Computed values

When Sr₂LaAuO₆ [P2₁/c, #14] (element: Au) is calculated with a learned potential, harmonic, on a structure that the potential relaxed and DFT didn't, the MLIP ratio of the top to the bottom of the first phonon gap (1 if gapless) is 1.11, the vibrational zero-point energy calculated with a machine learning force field is 55.7 meV atom⁻¹, the vibrational entropy at 298 K from a machine-learning potential is 242 J/(mol K), the average vibrational frequency of Au from a machine-learning potential is 210 1/cm and the 1D u_rms (Au, 298 K, ML potential) is 0.055 Å.